DFT results

GdYCu₂O₂S₂ (space group P4mm) was studied in r2SCAN, where its Cu-site V_zz equals 0.22 ×10²¹ V/m², its η_Q(Cu) equals 0.45, its unsigned quadrupole coupling constant (QCC) of Cu equals 1.15 MHz, its frequency of the uppermost Cu NQR line equals 0.592 MHz, its O-site V_zz equals 1.19 ×10²¹ V/m² and its η_Q(O) equals 0.17.
Within r2SCAN with HSE06 band edges, an O vacancy in Sn(SeO₃)₂ (space group P2₁/c) (site 4e at 0.28 0.16 0.2, in the growth that favours it most) is found to have a defect formation energy E^f for a mid-gap Fermi level of 1.69 eV.
Sr₂GaSn (space group Amm2) was studied in r2SCAN, where its 5p orbital population per Sn atom (occupied states) equals 3.6 and its occupied Sn 5p band centre relative to E_F equals -1.58 eV.
Within r2SCAN shifted to the HSE06 gap + SOC, Pb2Te3 (space group C2/c) is found to have a calculated absorption threshold measured from the band-gap energy of 0.11 eV, a threshold energy for direct absorption of 10 per micrometer of 1.16 eV, an optical absorption coefficient for vertical transitions at a wavelength of 589 nm of 57 per μm and an ideal solar cell efficiency for a 0.5 μm thick absorber with direct absorption only of 13.7 %.
Within r2SCAN, 3R-CaGe2 (space group R-3m) is found to have a density of states at the Fermi level of 0.15 per eV per atom.
LiAc₂RuO₆ (space group C2/m) was studied in r2SCAN, where its mean Bader atomic volume of lithium equals 2.8 Å^3, its mean Bader atomic volume of actinium equals 20.1 Å^3, its mean Bader atomic volume of ruthenium equals 9.3 Å^3 and its mean Bader atomic volume of oxygen equals 12.4 Å^3.
Within r2SCAN, Heusler Co₂MnSi is found to have a L* value of 69, a b* value of -12 and a CIELAB chroma of 13.
Sr2PbO4-type Cd₂SnO₄ (+2.4% biaxial strain in the (100) plane) was studied in r2SCAN, where its strain energy per atom equals 10.60 meV atom⁻¹ and its average in-plane stress (tensile positive) equals 5.374 GPa.
Within r2SCAN, BeCuAgGeSe₄ (space group I-4) is found to have a V/N of 21.7 Å³/atom.
Within r2SCAN, CrCo₄Al₅ (space group P4/mmm) is found to have an enthalpy of formation of -0.45 eV per atom.
Within r2SCAN, HgCrNpO₆ (space group C2/c) is found to have an E_hull of 76 meV atom⁻¹, a cohesive energy of 4.89 eV per atom, a density of 7.88 g/cm^3 and a formation energy per atom including spin-orbit coupling of -2.103 eV per atom.
Within r2SCAN, V₄SnC₂S (space group P-6m2) is found to have a distance between the nearest vanadium and carbon atoms of 2.03 Å, a distance between the nearest vanadium and sulfur atoms of 2.43 Å and a distance between the nearest vanadium and tin atoms of 2.90 Å.
Within r2SCAN+rVV10 shifted to the HSE06 gap, C₁₈H₁₅FO (space group Pc) is found to have a threshold energy for direct absorption of 1 per micrometer of 4.55 eV, a calculated absorption threshold measured from the band-gap energy of 0.01 eV, a threshold energy for direct absorption of 10 per micrometer of 4.59 eV, an optical absorption coefficient for vertical transitions at a wavelength of 589 nm of 0.00 per μm and an ideal solar cell efficiency for a 0.5 μm thick absorber with direct absorption only of 0.0 %.
Within r2SCAN with HSE06 band edges, a Li atom occupying a Mg lattice site in wurtzite-derived Mg₂SbN₃ (space group Cmc2₁) (remark: further charges may be stable) is found to have a zero-phonon line energy E_ZPL for capture of an electron by the defect with charge 0 of 1.68 eV, a Franck–Condon shift for electron capture at charge 0 of 0.61 eV, an average phonon energy for electron capture in charge state 0 of 57 meV, a Huang–Rhys factor (lower bound) for electron capture in the 0 charge state of 10.6, a classical electron capture barrier ΔE_b (initial charge 0) of 0.47 eV and an emission maximum assuming radiative electron capture by a center of charge 0 of 1.07 eV.
ordered Ba₀.₅Sr₀.₅Zn₅ (space group Pmmm) was studied in r2SCAN, where its bare intraband plasma frequency ħω_p equals 5.18 eV, its lowest principal unscreened plasma frequency equals 4.29 eV, its position of the lowest plasmon resonance equals 11.04 eV, its plasmonic FOM (−Re ε/Im ε) at 633 nm equals 0.19, its solar-weighted absorptance of an optically thick sample equals 31 % and its daylight transmission at 10 nm thickness equals 15 %.
Se vacancy in Zn4Te3Se (space group P-43m) was studied in r2SCAN+rVV10 with HSE06 band edges, where its (0/2+) CTL above the VBM equals 0.97 eV and its (0/2+) CTL below the CBM equals 1.12 eV.
Within PET-OMat-S (machine-learned potential), In₄Al₃Sb₄As₃ (space group Imm2) (remark: without LO-TO splitting) is found to have a highest phonon wavenumber at q = 0 (without LO–TO splitting) of 324 cm-1.
K₂ThSeS₂ (space group C2/m) was studied in r2SCAN+rVV10, where its average second-order on-site IFC of K atoms equals 39 N/m, its average second-order on-site IFC of Th atoms equals 184 N/m, its average second-order on-site IFC of Se atoms equals 86 N/m and its average second-order on-site IFC of S atoms equals 84 N/m.
La₂BiSn₃O₆Br₃ (space group Cm) was studied in MACE-MPA-0 (machine-learned potential), where its arithmetic mean of the Voigt and Reuss shear moduli equals 25.62 GPa, its aggregate Young's modulus Y (VRH) equals 65.12 GPa, its frequency of the highest optical mode at Γ in the computed cell equals 481.8 cm-1, its E_mix (ref. LaSnO₂Br and BiSnO₂Br, both Fmm2) equals 0.224 meV atom⁻¹, its ν (Hill average) equals 0.271 and its longitudinal wave velocity of the polycrystalline aggregate equals 3.592 km s⁻¹.
Within r2SCAN, BiSnGeO₅ (space group C2/c) is found to have a density of 6.86 g/cm^3, an energy above the lowest-energy combination of other phases of 64 meV atom⁻¹ and a cohesive energy of 4.57 eV per atom.
LiTlCeSe3 (space group P21/m) was studied in r2SCAN+rVV10, where its calculated E_g^dir equals 0.79 eV and its calculated band gap including spin-orbit coupling equals 0.69 eV.
SrTiNb2O8 (space group C2/m) (on the lattice of SrGeNb2O8) was studied in HSE12s, where its lowest optical phonon frequency at Γ (imaginary shown as negative) equals 58.67 cm-1.
Within r2SCAN, VMnB₄ (space group I-4m2) is found to have a total magnetic moment per atom of 0.00 μ_B/atom.
Y₄COS₂ (space group P2/m) was studied in r2SCAN, where its interband contribution to ε_2 at 3 eV equals 3.5 and its interband contribution to ε_2 at 5 eV equals 4.1.
Within r2SCAN, Ca₁₃Al₁₄ (space group C2/m) is found to have a modulus of rigidity (G) of 29.0 GPa, a modulus of elasticity in tension of 70.9 GPa, a negative ratio of transverse to axial strain of 0.22, a density of 2.14 g/cm^3, a bulk modulus of elasticity of 42.8 GPa and a universal anisotropy index A^U of 0.22.
NaAl₂WO₆ (space group C2/c) was studied in r2SCAN+U shifted to the HSE06 gap, where its calculated absorption threshold measured from the band-gap energy equals 0.13 eV, its threshold energy for direct absorption of 10 per micrometer equals 4.69 eV, its optical absorption coefficient for vertical transitions at a wavelength of 589 nm equals 0.00 per μm and its ideal solar cell efficiency for a 0.5 μm thick absorber with direct absorption only equals 5.3 %.
Within r2SCAN, ZrIn3 (space group Pm-3m) is found to have an average Bader charge of Zr of 1.16 e and an average Bader charge of In of -0.39 e.
As measured, Hf2SnC (P63/mmc) has a bulk modulus of 169 GPa (MAX phase). Within revPBE, Hf2SnC MAX phase (space group P63/mmc) is found to have a K_0 of 132 GPa.
Within r2SCAN, SrPd₅As₂ (space group Immm) is found to have a plasma frequency ω_p of 3.27 eV, a Fermi-surface rms average of v_F of 3.25 ×10⁵ m/s, a ρ·λ of 16.8 ×10⁻¹⁶ Ω m², a plasma frequency along the direction where it is lowest of 2.96 eV, an ω_p,max of 3.65 eV and a resistivity–mean free path product along the best axis of 14.4 ×10⁻¹⁶ Ω m².
Sc₄SnSiC₂ (space group P-6m2) was studied in r2SCAN, where its enthalpy of formation equals -0.71 eV per atom.
Within r2SCAN+U, Ni₃TeO₆ (space group R-3) is found to have a 3d orbital population per Ni atom (occupied states) of 8.2, an occupied Ni 3d band center relative to the valence band maximum of -2.55 eV, a 5s orbital population per Te atom (occupied states) of 0.7, an occupied Te 5s band center relative to the valence band maximum of -9.80 eV, a 5p orbital population per Te atom (occupied states) of 1.2 and an occupied Te 5p band center relative to the valence band maximum of -5.81 eV.
A vacancy of Ca next to interstitial H in CaF2 (space group Fm-3m) was studied in HSE06 (remark: the host may rearrange around v_Ca–H_i(+1); the host may rearrange around v_Ca(+1); a lower state of v_Ca(+1) may be missing), where its E_b (Fermi level at the host's own trapped hole's level, isolated defects minus complex) equals 0.63 eV.